First-principles data

According to vdW-DF3-opt2, LuLaSe₃ (space group Cmcm) has a formation energy per atom of -1.97 eV per atom. According to r²SCANh, CuGaGe2N4 (space group I-4) has a formation energy per atom of -0.21 eV per atom. According to DFT-r2SCAN, rock salt strontia (space group Fm-3m) has a formation energy per atom of -2.98 eV per atom. As measured, SrO (Fm-3m) has a formation enthalpy of -590.4 kJ/mol, or -3.06 eV/atom (298 K). According to r²SCAN+D4, Si₃N₂H₃Cl₁₁ (space group R3) has a formation energy per atom of -1.06 eV per atom. According to DFT-r2SCAN, Ti2W5Tc (space group P4/mmm) has a formation energy per atom of -0.17 eV per atom. At the DFT-r2SCAN level, NbLa₂KO₆ (space group C2/m) shows a formation energy per atom of -3.29 eV per atom. According to DFT-r2SCAN, GaNi₂Mn₂ (space group R-3m) has a formation energy per atom of -0.29 eV per atom. According to r²SCAN+rVV10, Zr5Sb4 (space group P63/mcm) has a formation energy per atom of -0.81 eV per atom. According to DFT-r2SCAN, lithium tantalate (space group P4/mbm) (remark: doubtful: it includes the strain energy of another functional's geometry) has a formation energy per atom of -2.87 eV per atom. When LiTaO3 (hexagonal, R3c) is measured, the formation enthalpy is -1419.2 kJ/mol (298 K). At the PET-OMat-S (machine-learned potential) level, AgBiTe2 (space group R-3m) shows a formation energy per atom of -0.14 eV per atom. At the DFT-r2SCAN level, InMg₃Sb₃ (space group C222₁) shows a formation energy per atom of -0.38 eV per atom. According to r²SCAN+U+rVV10, Mn₃Na₂I₈ (space group R-3m) has a formation energy per atom of -1.00 eV per atom.